ordered Sc$_{1.5}$Al$_{0.5}$N (P6$_{3}$/mmc, hexagonal) | DFT-r2SCAN | ΔE$_{f}$: -1.6 eV/atom
Cs$_{2}$AgRhCl$_{6}$ (Fm$\bar{3}$m, cubic) | DFT (LDA) (remark: doubtful: it includes the strain energy of another functional's geometry) | ΔE$_{f}$: -1.5 eV/atom
Ba$_{2}$AgGa$_{7}$ (P$\bar{4}$m2, tetragonal) | DFT-r2SCAN | ΔE$_{f}$: -0.5 eV/atom
FeSb$_{3}$(PO$_{4}$)$_{6}$ (R3, rhombohedral) | r2SCAN+U | ΔE$_{f}$: -2.2 eV/atom